Calculated properties

| Formula | Space group | Functional | Result |
|---|---|---|---|
| rhombohedral Nb6AcCl18 | R-3 | r2SCAN+rVV10 | volume of the unit cell (hexagonal axes, Z = 3) 1965 Å³; volume per atom 26.20 Å³ |
| orthorhombic CuSb | Cmcm | r2SCAN meta-GGA | volume of the unit cell (Z = 4) 167.9 Å³; volume per atom 20.99 Å³ |
| tetragonal WTaC2 | P4/mmm | DFT (PBEsol) | volume of the unit cell 42.43 Å³; number of formula units Z 1; volume per atom 10.61 Å³ |
| hexagonal CeCsS2 | P63/mmc | r2SCAN+rVV10 | volume of the unit cell 251.2 Å³; number of formula units Z 2 |
| α-copper(II) arsenate | P21/c | PBE0 | volume of the unit cell 300.0 Å³; number of atoms in the cell 26 |
| YB6 | Pm-3m | r2SCAN meta-GGA | volume of the unit cell 68.37 Å³; number of atoms in the cell 7; volume per atom 9.767 Å³ |
| cubic Ta4AlSe8 | F-43m | r2SCAN+rVV10 | volume of the unit cell (52 atoms) 1122 Å³; volume per atom 21.57 Å³ |
| rhombohedral PtRh | R-3m | DFT (PBEsol) | volume of the unit cell (hexagonal axes, 6 atoms) 85.53 Å³ |
| monoclinic NbTaN2 | C2/m | MACE-MPA-0 (machine-learned potential) | volume of the unit cell 181.8 Å³; number of formula units Z 4; volume per atom 11.36 Å³ |
| hexagonal CdCaAsCl | P-6m2 | PET-OMAD-S (machine-learned potential) | volume of the unit cell 111.2 Å³; number of formula units Z 1 |
| BaSrTi2O6 | Pm | DFT (PBEsol) | volume of the unit cell (10 atoms) 122.8 Å³ |
| Ta4SeS7 | R3m | SCAN+rVV10 | volume of the unit cell (hexagonal axes) 725.7 Å³; number of formula units Z 3 |
| hexagonal CuRu | P-6m2 | PET-OMat-S (machine-learned potential) | volume of the unit cell 26.13 Å³; number of atoms in the cell 2 |
| Sc8Rh4Co2NiPd | P2/m | r2SCAN meta-GGA | volume of the unit cell (16 atoms) 260.8 Å³; volume per atom 16.30 Å³ |
| CsRb4Br5 | I4/mmm | DFT (PBEsol) | volume of the unit cell (20 atoms) 830.9 Å³ |
| MgHgSe2 | P-4m2 | DFT (PBE) | volume of the unit cell (4 atoms) 117.0 Å³ |
| MnReN2 | P63/mmc | r2SCAN meta-GGA | volume of the unit cell (Z = 2) 88.80 Å³ |
| Pd5SiAs | P4/mmm | r2SCAN meta-GGA | volume of the unit cell (7 atoms) 106.3 Å³ |
| corundum-type Ti2O3 | R-3c | DFT (PBE) | volume of the unit cell (hexagonal axes) 316.5 Å³; number of atoms in the cell 30; volume per atom 10.55 Å³ |
| triclinic GaIn3Sc4O12 | P-1 | MACE-MPA-0 (machine-learned potential) | volume of the unit cell (20 atoms) 236.8 Å³ |
| trigonal MoHfN2 | P-3m1 | DFT (PBE) | volume of the unit cell (4 atoms) 43.93 Å³; volume per atom 10.98 Å³ |
| La2O2Se | Amm2 | DFT (PBE) | volume of the unit cell (10 atoms) 228.2 Å³ |
| orthorhombic WNb | Cmmm | SevenNet-0 (machine-learned potential) | volume of the unit cell (4 atoms) 68.54 Å³ |
| Sr2Ir2O7 | Fd-3m | r2SCAN meta-GGA | volume of the unit cell (88 atoms) 1134 Å³ |